crystal & symmetry & case & method & computed band gap [eV] \\
\hline
Be₂Ta & P6/mmm, hexagonal & on the lattice of Be2Zr & r2SCAN & 0.00 \\